Calculated properties

Mg2CdZn2Se5 (space group Imm2), Sb substituting for Se (next to 3 Mg and 1 Zn), 10% Sb by mBJ -> total magnetic moment per cell 1 μ_B, max. atomic spin moment ms 0.299 μ_B
monoclinic Ge4La3Pt2 (space group C2/m) by DFT (r2SCAN) -> ε″ (interband, 0.5 eV) 58, ε″ (interband, 0.75 eV) 43, ε″ (interband, 1 eV) 32, ε″ (interband, 1.25 eV) 25, ε″ (interband, 1.5 eV) 21, ε″ (interband, 2 eV) 17
tetragonal AtBi2LaO4 (space group P4/mmm) by DFT (r2SCAN) -> CBM effective mass 0.18 mₑ
AsBa2MgSb, (100) surface slab, about 10 Å thick (on the ordered crystal's own axes), with Ca for the outermost Ba by hybrid DFT (HSE06) -> calculated energy gap 1.39 eV
hexagonal Al5Ca2SnSr3 (space group P-6m2) by DFT (r2SCAN) -> Fermi-level density of states 0.37 per eV per atom
monoclinic Ca2N2O11Ti6 (space group Cm) by DFT (r2SCAN) -> hole effective mass along b 10 mₑ, effective mass of holes in a direction inclined at 24° to [101] 16 mₑ
trigonal AsBaO6V (space group P312) by DFT-PBEsol -> CBM effective mass 0.95 mₑ
orthorhombic BaF4OTi (space group Pbcm) by DFT (r2SCAN) -> bulk-to-shear modulus ratio 2.14, longitudinal sound velocity 4.58 km/s, transverse elastic wave velocity vt 2.46 km/s, vm 2.74 km/s, Debye temperature 339 K, minimum lattice thermal conductivity 0.91 W m⁻¹ K⁻¹
tetragonal AuGaMg2S4 (space group I-42m) by r2SCAN+rVV10+SOC -> formation energy from the elements -1.09 eV/atom
CsAlSi3O8 (space group P-1) by DFT (r2SCAN) -> O 2p electron count per atom (filled states) 5.2, barycentre of the filled part of the O 2p band referenced to the valence band edge Ev -2.60 eV
tetragonal BaBr6KPu (space group P4_2nm) by r2SCAN+U -> mean K Bader volume 22.4 Å3, mean Ba Bader volume 29.4 Å3, mean Pu Bader volume 21.8 Å3, mean Br Bader volume 45.7 Å3
LiBi2VO6 (space group R3) by DD-r2SCANH with spin-orbit coupling -> calculated energy gap 3.02 eV
delta-Sb2Te by r2SCAN+rVV10 -> atomic volume 31.8 Å^3/atom
SrGa2O4 (space group P21/c), holes by hybrid DFT (HSE06) (remark: The holes are so heavy that they may hop rather than move in bands, which the calculation assumes) -> maximum power factor per unit relaxation time (PF/τ) at 300 K 3.4 ×10¹⁰ W/(m K² s), maximum power factor per unit relaxation time (PF/τ) at 600 K 4.8 ×10¹⁰ W/(m K² s), maximum power factor per unit relaxation time (PF/τ) at 900 K 4.9 ×10¹⁰ W/(m K² s)
Zr2GaC (space group P63/mmc) by PET-MAD-S 1.6 (machine-learned potential) -> frequency of the lowest Γ-point optical mode (negative values denote imaginary frequencies) 67.39 1/cm
monoclinic CrO4Zr (space group P2/c), at 300 K by r2SCAN+U -> frequency ω at which the normalized cumulative κL reaches 50% 96 1/cm, frequency ω at which the normalized cumulative κL reaches 90% 298 1/cm
orthorhombic AuO6Pt2Zn (space group Cmmm), (021) face, terminated by 2 O, with O beneath by DFT (r2SCAN) -> work function 6.18 eV
MnAg3Zn4 (space group P4/mmm) by DFT-PBEsol -> net magnetization 0.33 μB per atom
monoclinic silver hexafluorosilicate (space group C2/m), conduction electrons by HSE06+SOC -> maximum power factor per unit relaxation time (PF/τ) at 300 K 3.1 ×10¹⁰ W/(m K² s), maximum power factor per unit relaxation time (PF/τ) at 600 K 8.8 ×10¹⁰ W/(m K² s), maximum power factor per unit relaxation time (PF/τ) at 900 K 16 ×10¹⁰ W/(m K² s)
NaDySe2 (space group R-3m) by r2SCAN and r2SCAN+rVV10 -> highest polar longitudinal optical phonon frequency 225 1/cm
monoclinic Cu8TiZn2 (space group C2/m) by DFT (r2SCAN) -> ε″ (interband, 3 eV) 12, ε″ (interband, 5 eV) 7.2
monoclinic AlGa2Ti3 (space group C2/c) by DFT (r2SCAN) -> real part of the dielectric function at 633 nm 3.5, imaginary part of the dielectric function at 633 nm 23
trigonal ZrTe2(0001) on top of anti-K2NiF4-type Ca4P2O(101) by r2SCAN+rVV10 with HSE06 band edges (remark: this method failed a lab check: a barrier's change between two metals on one substrate) -> n-type Schottky barrier 1.76 eV, p-type Schottky barrier 0.27 eV
orthorhombic Be5Si3Ti4 (space group Amm2) by DFT (r2SCAN) (remark: the magnetic order is undecided) -> net magnetization 0.11 μB per atom
rhombohedral Co4Fe (space group R-3m) by DFT-PBEsol -> net magnetization 1.93 μB per atom; vs measured: Fe0.2Co0.8 (alloy): saturation moment per atom = 1.95 μB
monoclinic GeSiTi (space group C2/c) by DFT (r2SCAN) -> averaged Ti self-IFC 199 N/m, averaged Ge self-IFC 139 N/m, averaged Si self-IFC 121 N/m
ordered Hf0.5Zr0.5O2 (space group Pc), (H_i–V_Zr) defect complex, an ordered alloy by hybrid DFT (HSE06) -> defect magnetic moment μ in the q = -1 state 0 μ_B, defect magnetic moment μ in the q = -3 state 0 μ_B
CaAg2Zn2 (space group I4/mmm) by SevenNet-l3i5 (machine-learned potential) -> atomic volume 20.8 Å^3/atom
monoclinic C6H7BrN2O3Pb (space group P2_1/c) by r2SCAN+rVV10 -> calculated smallest valence-to-conduction band separation at the same k-point 2.20 eV, calculated band gap with SOC 2.16 eV
pyrochlore La2Hf2O7 (space group Fd-3m) by DFT (r2SCAN) -> high-frequency dielectric constant 4.31, ε_ionic 22.6, refraction index 2.08, birefringence 0.000, sub-bandgap reflectance 0.122, electronic polarizability 19.6 Å³ per formula unit
Ti8PtAg3 (space group P4/mmm) by DFT (r2SCAN) -> ωp 3.41 eV, rms Fermi velocity ⟨v_F²⟩^(1/2) 3.81 ×10⁵ m/s, resistivity–mean free path product (ρλ) 17.2 ×10⁻¹⁶ Ω m², lowest free-carrier plasma energy 2.60 eV, largest intraband plasma frequency 3.76 eV, product of resistivity and electron mean free path along the most favourable axis 14.6 ×10⁻¹⁶ Ω m²
LuScAl2O6 (space group R3) by mBEEF (remark: doubtful: the cell isn't fully relaxed) -> CBM effective mass 3.98 mₑ